- monoclinic Ce1 F6 Pb1 (P2/c): r2SCAN energy of the next conduction band above the lowest one 0.00 eV, effective hole mass 1.4 m_0, valence-band density-of-states effective mass 1.6 m_0, N$_v$ at 300 K 4.9e+19 per cm³, ΔE(VB1–VB2) 0.16 eV